Simulation summary

crystal; space group; system; method; remark; result
BiSrO2Cl; Cmcm; hole carriers; r²SCAN + SOC; -; "300 K Seebeck coefficient when doped to 1e+18 carriers per cubic centimeter 691 uV/K; 300 K Seebeck coefficient when doped to 1e+19 carriers per cubic centimeter 492 uV/K; 300 K Seebeck coefficient when doped to 1e+20 carriers per cubic centimeter 294 uV/K; 300 K Seebeck coefficient when doped to 1e+21 carriers per cubic centimeter 96 uV/K"
ZnBiO3; R3; hole carriers; r²SCAN + SOC; The undoped crystal's own electrons and holes change the coefficient by 10 μV/K or more up to 10¹⁸ per cm³ at 600 K and up to 10¹⁹ at 900 K, and the second set's often at heavier doping and lower temperature too. Those values, of which some even have their sign reversed, hang on the gap, and on giving electrons and holes the same relaxation time. r2SCAN usually makes a gap too narrow. HSE06 gives these bands a gap of 1.46 eV; "300 K Seebeck coefficient when doped to 1e+18 carriers per cubic centimeter 715 uV/K; 300 K Seebeck coefficient when doped to 1e+19 carriers per cubic centimeter 517 uV/K; 300 K Seebeck coefficient when doped to 1e+20 carriers per cubic centimeter 319 uV/K; 300 K Seebeck coefficient when doped to 1e+21 carriers per cubic centimeter 126 uV/K"
scheelite-type HfSiO4; I41/a; holes; HSE06 + SOC; -; "300 K Seebeck coefficient when doped to 1e+18 carriers per cubic centimeter 709 uV/K; 300 K Seebeck coefficient when doped to 1e+19 carriers per cubic centimeter 511 uV/K; 300 K Seebeck coefficient when doped to 1e+20 carriers per cubic centimeter 316 uV/K; 300 K Seebeck coefficient when doped to 1e+21 carriers per cubic centimeter 141 uV/K"
CuGeAsS; R3m; mobile electrons; r²SCAN + SOC; The undoped crystal's own electrons and holes change the coefficient by 10 μV/K or more up to 10¹⁹ per cm³ at 300 K, up to 10²⁰ at 600 K and up to 10²⁰ at 900 K, and the second set's often at heavier doping and lower temperature too. Those values hang on the overlap, and on giving electrons and holes the same relaxation time. r2SCAN can close a real gap. HSE06 gives these bands a gap of 0.40 eV; "300 K Seebeck coefficient when doped to 1e+18 carriers per cubic centimeter -71 uV/K; 300 K Seebeck coefficient when doped to 1e+19 carriers per cubic centimeter -85 uV/K; 300 K Seebeck coefficient when doped to 1e+20 carriers per cubic centimeter -93 uV/K; 300 K Seebeck coefficient when doped to 1e+21 carriers per cubic centimeter -29 uV/K"
Zn2GeSiAs4; I-4; mobile electrons; r²SCAN + SOC; The undoped crystal's own electrons and holes change the coefficient by 10 μV/K or more up to 10¹⁸ per cm³ at 900 K, and the second set's often at heavier doping and lower temperature too. Those values hang on the gap, and on giving electrons and holes the same relaxation time. r2SCAN usually makes a gap too narrow. HSE06 gives these bands a gap of 1.34 eV; "300 K Seebeck coefficient when doped to 1e+18 carriers per cubic centimeter -349 uV/K; 300 K Seebeck coefficient when doped to 1e+19 carriers per cubic centimeter -169 uV/K; 300 K Seebeck coefficient when doped to 1e+20 carriers per cubic centimeter -67 uV/K; 300 K Seebeck coefficient when doped to 1e+21 carriers per cubic centimeter -35 uV/K"
Cu2HgGeTe3S; Cm; electrons; HSE06 + SOC; -; "300 K Seebeck coefficient when doped to 1e+18 carriers per cubic centimeter -264 uV/K; 300 K Seebeck coefficient when doped to 1e+19 carriers per cubic centimeter -109 uV/K; 300 K Seebeck coefficient when doped to 1e+20 carriers per cubic centimeter -39 uV/K"
Pb4TiO6; Cc; electrons; r²SCAN + SOC; -; "300 K Seebeck coefficient when doped to 1e+18 carriers per cubic centimeter -570 uV/K; 300 K Seebeck coefficient when doped to 1e+19 carriers per cubic centimeter -373 uV/K; 300 K Seebeck coefficient when doped to 1e+20 carriers per cubic centimeter -183 uV/K"
ZnBa2As2; Ibam; hole carriers; HSE06 + SOC; -; "300 K Seebeck coefficient when doped to 1e+18 carriers per cubic centimeter 602 uV/K; 300 K Seebeck coefficient when doped to 1e+19 carriers per cubic centimeter 405 uV/K; 300 K Seebeck coefficient when doped to 1e+20 carriers per cubic centimeter 222 uV/K; 300 K Seebeck coefficient when doped to 1e+21 carriers per cubic centimeter 64 uV/K"